Calculated properties

Compound, Method, Mean κ_lat (T = 300 K) [W m-1 K-1], "Mean phonon thermal conductivity κph at 300 K, excluding phonon-isotope scattering [W m-1 K-1]"
B3 beryllium sulphide, PBEsol, 181.6, 200.9